Formula  Symmetry  System  Method  Remark  Result
amorphous Hf33.33O66.67  -  Li at the Hf position (Li_Hf)  HSE06  this method missed its lab check; a learned potential made the glass; only 3 of 6 sites gave a value  SD of vertical charge transition level from E_VBM across defect sites (q: -3 → -2) 0.18 eV
Sc6CuIn2  P-62m, No. 189  -  r2SCAN  -  resistivity × MFP, worst axis 78.0 ×10⁻¹⁶ Ω m²; transport spin polarization 14 %
amorphous SiO2–B2O3 (78.8 mol% SiO2, 21.2 mol% B2O3)  -  -  r²SCAN+rVV10  a learned potential made the glass  density 2.08 g/cm³
C11H11Cl2N3O3  P-1, No. 2  -  r²SCAN+rVV10  -  me* 7.20 mₑ
Fe2In3  P-3m1, No. 164  under biaxial strain of +2% in the (0001) plane, other dimensions fixed  PBEsol+SOC  -  net magnetization 0.87 Bohr magnetons per atom
TiMnFe  Imma, No. 74  -  r2SCAN  -  Ti-site Vzz 0.83 ×10²¹ V/m²; Ti quadrupolar asymmetry parameter ηQ 0.91; magnitude of the Ti quadrupole coupling constant 4.93 MHz; highest Ti NQR frequency 0.963 MHz; Mn-site Vzz -4.32 ×10²¹ V/m²; Mn quadrupolar asymmetry parameter ηQ 0.03
cubic Pb(111) deposited on trigonal SrZn2P2(0001)  -  -  r²SCAN+rVV10  -  shortest interatomic distance across the interface 2.89 angstrom; interface dipole barrier -0.51 eV
Cs3AlGe2O7  C2/c, No. 15  -  r²SCAN with spin–orbit coupling  -  magnitude of the valence-band spin splitting 0.00 meV; valence-band spin-splitting coefficient α 0.00 eV Å; spin-orbit-induced spin splitting in the conduction band 0.00 meV; k-linear conduction-band spin-splitting coefficient 0.00 eV Å
GdBiV2O8  I-4m2  -  r2SCAN  -  shortest V–O bond length 1.71 angstrom; shortest Gd–O bond length 2.36 angstrom; shortest Bi–O bond length 2.38 angstrom
Dy2CuB8O16  P21/c, No. 14  -  r2SCAN  -  phonon free energy at 50 K 113 meV/atom; phonon free energy at 100 K 112 meV/atom; phonon free energy at 200 K 106 meV/atom; phonon free energy at 298 K 95 meV/atom; phonon free energy at 600 K 33 meV/atom; phonon free energy at 1000 K -97 meV/atom
LaNi2SnN  Cmcm  -  r2SCAN  -  hyperbolic bandwidth 0.00 eV; mean imaginary part of the interband dielectric function from 800 to 2500 nm 30
MgCaSe2  R3m, No. 160  -  r2SCAN  -  density 3.016 g/cm³; average nearest-neighbour interatomic distance 2.636 angstrom; unit-cell edge length a 4.384 angstrom; length of lattice vector c 22.06 angstrom; mean distance d_avg of the 4 nearest atoms from the Ca site 2.794 angstrom
ordered Sr0.5Ca0.5O  R-3m, No. 166  -  r²SCAN shifted to the HSE06 gap  -  long-wavelength index of refraction 1.83; high-frequency dielectric constant 3.33; index of refraction at 589 nm 1.86; optical birefringence (λ → ∞) 0.000; refractive-index anisotropy at 589 nm 0.001; Abbe no. 39
MgPNS2  P41  -  r²SCAN+rVV10  -  V/N 23.0 Å³ per atom
wurtzite BeTe  -  -  r2SCAN  -  phonon free energy at 50 K 51 meV/atom; phonon free energy at 100 K 48 meV/atom; phonon free energy at 200 K 34 meV/atom; phonon free energy at 298 K 11 meV/atom; phonon free energy at 600 K -98 meV/atom; phonon free energy at 1000 K -300 meV/atom
RbIn(SeO3)2  Pnma, No. 62  -  r2SCAN  -  phonon free energy at 50 K 61 meV/atom; phonon free energy at 100 K 57 meV/atom; phonon free energy at 200 K 43 meV/atom; phonon free energy at 298 K 21 meV/atom; phonon free energy at 600 K -85 meV/atom; phonon free energy at 1000 K -280 meV/atom